First-principles data

Crystal	Space group	Theory	Result
tetragonal Zn4S2TeSe	I-42m, No. 121	PET-OMAD-S (machine-learned potential)	unit cell volume (16 atoms) 352.2 Å³
AlB4As3P2	Fmm2	r2SCAN+rVV10	unit cell volume (40 atoms) 789.1 Å³
monoclinic RbKN4	C2/m, No. 12	DFT (r2SCAN)	unit cell volume 234.4 Å³; number of formula units Z 2
rhombohedral Y2MnAl3	R-3m, No. 166	DFT (r2SCAN)	unit cell volume (hexagonal axes) 362.0 Å³; number of atoms in the cell 18
triclinic Zn2CdHg3O6	P1, No. 1	DFT (r2SCAN)	unit cell volume 181.5 Å³; number of formula units Z 1; volume per atom 15.13 Å³
cubic Pt5O8	F-43m, No. 216	DFT-PBEsol	unit cell volume 691.5 Å³; number of atoms in the cell 52
nitronium nitrate (N2O5)	-	r2SCAN+D3(BJ)	unit cell volume (14 atoms) 158.5 Å³
SnSSe	P63mc	PBE+D3(BJ)	unit cell volume 145.1 Å³; number of atoms in the cell 6
orthorhombic In2GaP3	Imm2, No. 44	DFT-PBE	unit cell volume (12 atoms) 293.5 Å³
Ag3GeS4	Pmn21	DFT (r2SCAN)	unit cell volume 356.3 Å³; number of atoms in the cell 16
hexagonal K3Na2AuP2	P63/mmc, No. 194	r2SCAN+rVV10	unit cell volume (16 atoms) 450.4 Å³; volume per atom 28.15 Å³
orthorhombic SiSn	Amm2, No. 38	PET-OMat-S (machine-learned potential)	unit cell volume 359.2 Å³; number of atoms in the cell 16; volume per atom 22.45 Å³
tetragonal RbZnAlAs2	I-4m2, No. 119	DFT (r2SCAN)	unit cell volume (Z = 2) 247.5 Å³
cubic Ca2TiSnO6	Fm-3m, No. 225	r2SCAN+rVV10	unit cell volume (Z = 4) 484.3 Å³
trigonal MnTe2	P-3m1, No. 164	r2SCAN+rVV10	unit cell volume 79.38 Å³; number of atoms in the cell 3
tetragonal Ca2La4Ge2ON	I4/mmm, No. 139	DFT (r2SCAN)	unit cell volume (20 atoms) 477.3 Å³; volume per atom 23.87 Å³
trigonal Ba2OTe	P3m1, No. 156	PBE+D3(BJ)	unit cell volume (Z = 1) 153.4 Å³
trigonal Mg2SeTe	P3m1, No. 156	hybrid DFT (HSE06)	unit cell volume 119.6 Å³; number of formula units Z 1
B1 CaS	-	MACE-MPA-0 (machine-learned potential)	unit cell volume 187.5 Å³; number of atoms in the cell 8
rhombohedral Mg2EuYNi8	R3m, No. 160	PBE+U	unit cell volume (hexagonal axes, 36 atoms) 522.0 Å³; volume per atom 14.50 Å³
tetragonal CoNi2InC	P4/mmm, No. 123	DFT (r2SCAN)	unit cell volume (5 atoms) 56.45 Å³
orthorhombic RhNbO4	P21212, No. 18	DFT (r2SCAN)	unit cell volume 132.0 Å³; number of atoms in the cell 12
monoclinic Zn3SiO5	C2, No. 5	DFT (r2SCAN)	unit cell volume (18 atoms) 238.0 Å³; volume per atom 13.22 Å³
triclinic Zn4Ga3Al5O16	P1, No. 1	hybrid DFT (HSE06)	unit cell volume 273.8 Å³; number of atoms in the cell 28; volume per atom 9.780 Å³
trigonal PbMg2Se2Te	P3m1, No. 156	SCAN	unit cell volume 150.0 Å³; number of atoms in the cell 6
tetragonal Ag4IrCu	I422, No. 97	BEEF-vdW	unit cell volume 215.4 Å³; number of atoms in the cell 12; volume per atom 17.95 Å³
rhombohedral Rh3Cu2	R-3m, No. 166	DFT (r2SCAN)	unit cell volume (hexagonal axes, 15 atoms) 194.8 Å³
cubic C4H6AuF6N2P	Pa-3, No. 205	r2SCAN+D3(BJ)	unit cell volume 899.9 Å³; number of formula units Z 4
triclinic Si5Ge7N16	P1, No. 1	PET-OMAD-S (machine-learned potential)	unit cell volume (28 atoms) 324.8 Å³
KAuCd3	I4mm	DFT (r2SCAN)	unit cell volume (10 atoms) 267.6 Å³
antiperovskite La3InO	Pm-3m	WC	unit cell volume (5 atoms) 126.1 Å³
monoclinic ZrSn2S4Se2	C2/m, No. 12	rev-vdW-DF2	unit cell volume 432.2 Å³; number of atoms in the cell 18